Computed values

monoclinic SrFeTeO6 [C2, monoclinic], start: r²SCAN by G0W0 from r2SCAN → band gap by G0W0 from r2SCAN 2.19 eV, least direct gap within one spin by G0W0 from r2SCAN 2.32 eV, splitting of the conduction edge between the spins by G0W0 from r2SCAN 0.00 eV, splitting of the valence edge between the spins by G0W0 from r2SCAN 0.00 eV